Simulation summary

[MACE-MPA-0 (machine-learned potential)] C5 Nb4 [I4/m, no. 87]: unit-cell volume (18 atoms) = 224.1 Å³
[r2SCAN] Nb1 Os2 [Cmcm, no. 63]: unit-cell volume = 184.4 Å³, number of formula units Z = 4, volume per atom = 15.37 Å³
[PBEsol] ordered AlP0.75As0.25 [R3m, no. 160]: unit-cell volume (hexagonal axes) = 1011 Å³, number of atoms in the cell = 48, volume per atom = 21.06 Å³
[PET-OMat-S (machine-learned potential)] Hf1 Zn3 Zr2 [P4/mmm, no. 123]: unit-cell volume = 110.5 Å³, number of atoms in the cell = 6
[r2SCAN] Cu1 Y1 Zn1 [Cmcm, no. 63]: unit-cell volume (12 atoms) = 221.1 Å³
[rev-vdW-DF2] Ge2 In1 Sc1 Te5 [P3m1, no. 156]: unit-cell volume = 261.1 Å³, number of formula units Z = 1
[r2SCAN] Co1 Ir5 Rh4 [P4/mmm, no. 123] (remark: doubtful): unit-cell volume (Z = 1) = 136.9 Å³
[EAM (force field)] Co1 Cu3 [R-3m, no. 166]: unit-cell volume (hexagonal axes) = 146.5 Å³, number of formula units Z = 3
[r2SCAN] Mn5 O8 [C2/m, no. 12]: unit-cell volume (26 atoms) = 268.1 Å³, volume per atom = 10.31 Å³
[PET-MAD-S 1.6 (machine-learned potential)] Ge1 Pt4 Si3 [Pm, no. 6]: unit-cell volume = 123.8 Å³, number of formula units Z = 1
[MS1] Al1 Ca2 N1 O2 [Cmc2_1, no. 36]: unit-cell volume (Z = 4) = 359.1 Å³
[r2SCAN] Ag1 Au4 Cu3 Hf4 Mg4 [P-43m, no. 215]: unit-cell volume (16 atoms) = 277.1 Å³